Calculations on AlMo<sub>2</sub>C MAX phase with DFT-r2SCAN yield a density of 7.264 g/cc, a mean nearest-neighbour distance of 2.279 Å, a lattice constant a of 3.006 Å, a unit-cell parameter c of 13.48 Å and an average distance from the Mo site to its 3 nearest neighbors of 2.114 Å.

Calculations on a-As<sub>35</sub>Te<sub>60</sub>Se<sub>5</sub> with r²SCAN+rVV10 (remark: a learned potential made the glass) yield a density of 5.335 g/cc, a modulus of elasticity in tension of 18.751 GPa, a CN_avg of 2.443, a mean bond distance of 2.658 Å and a formation energy of 0.107 eV/atom.

Calculations on rhombohedral Ge<sub>3</sub>As<sub>2</sub>Te<sub>6</sub> in R-3m with vdW-DF3-opt2 yield a density of 6.29 g/cc and a signed distance to the hull of all other phases (positive above) of 8 meV/atom. Experiment gives it a density of 6.29 g/cm³ (trigonal, X-ray density).

Calculations on monoclinic V<sub>2</sub>O<sub>5</sub> in C2 with r²SCAN+rVV10 yield a density of 3.76 g/cc, a signed distance to the hull of all other phases (positive above) of 50 meV/atom and an E<sub>coh</sub> per atom of 5.90 eV/atom. Measurements on V2O5 (Pmmn) find a density of 3.36 g/cm³ (293 K). Measurements on V2O5 (orthorhombic, Pmmn) find a cohesive energy of 3802 kJ/mol (atomization energy at 0 K).